Simulation summary

PBEsol predicts that Li4Ba5Cd2S9 (space group R3m, rhombohedral) has a theoretical density of 4.00 g/cm3.

r2SCAN predicts that La4Pd12Sb (space group Im-3m, cubic) (no spin) has a theoretical density of 9.86 g/cm3, a cohesive energy (E_coh) of 4.83 eV per atom and a N(EF) of 0.226 per eV per atom.

PBE+D3(BJ) gives a sheet of GeScSbSe4 (two layers, parallel, Se over Se) an adhesion energy between the two layers of 0.258 J/m^2.

AM05 gives tetragonal rutile SnO2 (+1.5% biaxial strain in the (001) plane, other dimensions held) an elastic strain energy of 5.790 meV/atom and an average in-plane stress (tensile positive) of 4.652 GPa.

r2SCAN gives YBiF6 (space group Amm2) (remark: without LO-TO splitting) a highest Γ-point phonon frequency of 453 cm⁻¹.

r2SCAN predicts that CsKRh2Te4 (space group R-3m, rhombohedral) has a bulk modulus of 45 GPa.

PET-OMat-S+D3(BJ) (machine-learned potential) gives AlInN2 (space group R-3m, rhombohedral) an atomic volume of 10.4 Å³ per atom.

r2SCAN gives Hf2Hg (space group I4/mmm) a theoretical density of 14.35 g/cm3, a decomposition energy (negative if stable) of -37 meV/atom, a cohesive energy (E_coh) of 4.56 eV per atom and a N(EF) of 0.70 per eV per atom.